formula  space group  functional  volume [Å³ per atom]
ZnMnO₂  P3m1  r2SCAN+U  12.6